Simulation summary

According to r2SCAN meta-GGA, CsCl-type FeSi has a cell volume V (2 atoms) of 20.28 Å³. According to CHGNet 0.3.0+D3(BJ) (machine-learned potential), LiC [Immm] has a cell volume V of 93.86 Å³, a number of atoms in the cell of 8 and a volume per atom of 11.73 Å³. According to HSE06 hybrid DFT, rhombohedral Br₂FrK [R3̄m] has a cell volume V (hexagonal axes, Z = 3) of 531.8 Å³. At the r2SCAN+U level, orthorhombic F₈FeMn [Imm2] shows a cell volume V (20 atoms) of 232.2 Å³ and a volume per atom of 11.61 Å³. At the r2SCAN+rVV10 level, orthorhombic CsPbBr3 [Pnma] shows a cell volume V of 782.8 Å³, a number of formula units Z of 4 and a volume per atom of 39.14 Å³. According to r2SCAN+rVV10, CsAuSe2 [P4/mbm] has a cell volume V (Z = 2) of 252.6 Å³ and a volume per atom of 31.58 Å³. According to r2SCAN meta-GGA, orthorhombic La₃Ni₂Si₃ [Cmcm] has a cell volume V (Z = 4) of 701.6 Å³. At the r2SCAN meta-GGA level, tetragonal Ba₂F₅Fr [I4/mmm] shows a cell volume V (Z = 2) of 361.9 Å³. According to GGA-PBE, orthorhombic C₄CrSc₂Ti [Immm] has a cell volume V of 173.3 Å³, a number of atoms in the cell of 16 and a volume per atom of 10.83 Å³. According to r2SCAN meta-GGA, monoclinic Cr₄La₃O₁₂Sr [Cm] has a cell volume V (Z = 2) of 461.6 Å³. At the GGA-PBE level, rhombohedral Al₅Cu [R3̄c] shows a cell volume V (hexagonal axes) of 567.1 Å³ and a number of formula units Z of 6. At the r2SCAN meta-GGA level, triclinic ordered Al₁.₂₅Ga₀.₇₅O₃ [P1] shows a cell volume V (20 atoms) of 173.7 Å³. At the PBE+D3(BJ) level, monoclinic O₃P₄S₃ [C2] shows a cell volume V (20 atoms) of 368.5 Å³ and a volume per atom of 18.43 Å³. According to r2SCAN+rVV10, monoclinic C₁₂H₁₉N₃O₅ [C2] has a cell volume V of 1307 Å³, a number of atoms in the cell of 156 and a volume per atom of 8.380 Å³. At the GGA-PBEsol level, B2 IK shows a cell volume V (2 atoms) of 75.77 Å³. According to SevenNet-l3i5 (machine-learned potential), trigonal F₆HgZr [P3̄1c] has a cell volume V of 290.1 Å³ and a number of atoms in the cell of 16. According to PET-OMAD-S (machine-learned potential), hexagonal diamond Si [P6₃/mmc] has a cell volume V (4 atoms) of 80.12 Å³. According to PET-OMat-S (machine-learned potential), CoFe [Cmmm] has a cell volume V (4 atoms) of 45.57 Å³ and a volume per atom of 11.39 Å³. According to GGA-PBEsol, monoclinic AuH₄Na₃O₄ [Cm] has a cell volume V of 247.0 Å³, a number of formula units Z of 2 and a volume per atom of 10.29 Å³. At the MACE-MPA-0 (machine-learned potential) level, trigonal PtSeTe [P3m1] shows a cell volume V (3 atoms) of 71.67 Å³. According to r2SCAN meta-GGA, V3Cr2Pd [P4/mmm] has a cell volume V (Z = 1) of 80.28 Å³. At the MACE-MPA-0 (machine-learned potential) level, SbGaN2 [P3m1] shows a cell volume V (4 atoms) of 69.05 Å³. At the DFT-LDA level, tetragonal HfRuSi₂Ti [I4̄m2] shows a cell volume V of 152.0 Å³ and a number of atoms in the cell of 10. At the PBE+D3(BJ) level, monoclinic Bi₃I₃Pt₄Tl₂ [Cm] shows a cell volume V of 663.9 Å³ and a number of formula units Z of 2. At the SevenNet-0 (machine-learned potential) level, trigonal GeI₆InSb [P312] shows a cell volume V (Z = 1) of 404.5 Å³ and a volume per atom of 44.94 Å³. According to r2SCAN+rVV10, hexagonal Tc₂Y [P6₃/mmc] has a cell volume V of 218.2 Å³ and a number of formula units Z of 4. At the HSE06 hybrid DFT level, trigonal Cl₆PbRbSb [P312] shows a cell volume V (9 atoms) of 330.2 Å³. According to GGA-PBEsol, tetragonal PuRu₂Si₂ [I4/mmm] has a cell volume V of 162.8 Å³ and a number of atoms in the cell of 10. According to AM05, MnP-type PdGe [Pnma] has a cell volume V (8 atoms) of 125.9 Å³. At the r2SCAN meta-GGA level, orthorhombic GeO₅RhY [Pbam] shows a cell volume V (32 atoms) of 361.9 Å³ and a volume per atom of 11.31 Å³. At the r2SCAN meta-GGA level, triclinic F₅Ge₄O₂₉Y₁₄ [P1] shows a cell volume V of 725.4 Å³, a number of formula units Z of 1 and a volume per atom of 13.95 Å³. At the GGA-PBE level, NiAs-type AuSn shows a cell volume V of 95.22 Å³ and a number of formula units Z of 2.